Simulation summary

We ran r²SCAN + SOC on Cd₃Zn₂TeSe₄ (space group Imm2, orthorhombic) (remark: The undoped crystal's own electrons and holes change the coefficient by 10 μV/K or more up to 10¹⁸ per cm³ at 900 K, and the second set's often at heavier doping and lower temperature too. Those values hang on the gap, and on giving electrons and holes the same relaxation time. r2SCAN usually makes a gap too narrow. HSE06 gives these bands a gap of 1.21 eV) and found that its intrinsic thermopower at 600 K is -426 uV/K and its intrinsic thermopower at 900 K is -292 uV/K.

We ran DFT-r2SCAN on α-Mg₂C₃ ((001) biaxial strain, ε = -2.4%) and found that its calculated direct band gap is 3.296 eV.

We ran DFT-r2SCAN on SrNiAl₄ (space group Cmcm, orthorhombic) and found that its energy width ΔE of the hyperbolic window is 0.00 eV and its average interband ε₂ between 800 and 2500 nm is 42.

We ran DFT-r2SCAN on Na₃Mg₂OsO₆ (space group C2/m, monoclinic) and found that its d_NN(Os–O) is 1.99 Å, its d_NN(Mg–O) is 2.10 Å and its d_NN(Na–O) is 2.33 Å.